Computed values

formula, space group, system, method, mean-field Curie temperature by linear response [K], Curie-Weiss temperature by linear response [K], magnon bandwidth by linear response [meV], spin-wave stiffness by linear response [meV Å²]
Fe2 Pt1, "I41/amd, No. 141", transition: Curie, r2SCAN linear response, 1451, 1429, 394, 371